Computed values

Compound & Space group & Case & Theory & Result \\
\hline
triclinic HO$_8$P$_2$RbZn$_2$ & P-1 & - & r²SCAN & isochoric heat capacity (50 K) 62 J/(mol K); isochoric heat capacity (100 K) 118 J/(mol K); isochoric heat capacity (200 K) 185 J/(mol K); isochoric heat capacity (298 K) 228 J/(mol K); isochoric heat capacity (600 K) 295 J/(mol K); isochoric heat capacity (1000 K) 323 J/(mol K) \\
tetragonal Ga$_2$MgNi$_2$ & P4/mbm & - & r²SCAN & energy above hull 70 meV/atom; cohesive energy 3.66 eV/atom; states at Fermi level 0.29 per eV per atom; unenhanced Sommerfeld coefficient 3.45 mJ/(mol K²); density 6.94 g/cm³ \\
rutile O$_2$V & - & - & PBEsol+DMFT & electronic heat capacity coefficient γ 21.099 mJ/(mol K²) \\
trigonal I$_3$Ru & P-31m & 2D form, 2-layer & PBEsol+DMFT & electronic heat capacity coefficient γ 30.668 mJ/(mol K²) \\
rhombohedral Cr$_3$Na$_4$Se$_8$U & R-3m & - & r²SCAN & energy above hull 31 meV/atom; cohesive energy 3.73 eV/atom; states at Fermi level 0.17 per eV per atom; unenhanced Sommerfeld coefficient 6.4 mJ/(mol K²); density 5.19 g/cm³; formation energy with spin-orbit coupling -1.201 eV/atom \\
tetragonal Cd$_4$SSe$_2$Te & P-4m2 & - & r²SCAN & lowest optical phonon at the zone centre (negative if imaginary) 32.65 cm⁻¹; mean linear thermal expansion coefficient at 300 K 5.072 10⁻⁶/K; mean Grüneisen parameter at 300 K 0.572; heat capacity at constant pressure at 300 K 192.16 J/(mol K); entropy at 298.15 K 340.48 J/(mol K) \\
tetragonal AgIr$_2$Mg$_3$ & P4/mmm & - & r²SCAN & energy above hull 29 meV/atom; cohesive energy 4.02 eV/atom; states at Fermi level 0.28 per eV per atom; unenhanced Sommerfeld coefficient 4.02 mJ/(mol K²); density 9.97 g/cm³; formation energy with spin-orbit coupling -0.291 eV/atom \\
orthorhombic Co$_2$N & Pnnm & +2.4% biaxial strain parallel to (001), zero out-of-plane strain & PBEsol+DMFT & electronic heat capacity coefficient γ 16.767 mJ/(mol K²) \\